Computed values

Compound, Symmetry, System, Theory, Remark, Result, observed
CaY2Te2Se2, No. 10, -, r2SCAN+rVV10, -, second-order elastic constant C44 27.8 GPa; second-order elastic constant C55 30.3 GPa; second-order elastic constant C66 32.0 GPa; second-order elastic constant C15 -9.8 GPa; second-order elastic constant C25 9.0 GPa; second-order elastic constant C35 -5.0 GPa, -
HZO (HfZrO4), No. 7, "(Ga_Hf–La_Zr) defect complex, ordered arrangement of the alloy atoms", HSE06, the host may rearrange around Ga_Hf–La_Zr(0), pair binding energy (positive means attraction) for Ga_Hf^× + La_Zr^× ⇌ (Ga_Hf-La_Zr)^× 1.45 eV, -
tetragonal barium peroxide, -, applied [001]–[110] shear of +2.4%, r2SCAN, -, lowest optical phonon frequency at Γ (imaginary shown as negative) 168.5 1/cm; one-third of the trace of the high-frequency dielectric tensor 3.359; static refractive index n(0) averaged over directions 1.833, "unstrained BaO2 (I4/mmm): refractive index = 1.85 (at 589 nm, greatest principal value)"
Si2Sb2Te3Se3, No. 1, -, MACE-MPA-0+D3(BJ) (machine-learned potential), -, G_VRH 10.92 GPa; VRH Young's modulus 28.28 GPa; maximum zone-centre phonon frequency ω_max of the modelled cell 471.4 1/cm; formation energy referenced to the R-3 phases of SiSbTe3 and SiSbSe3 3.019 meV per atom; Poisson's ratio (Hill) 0.294, -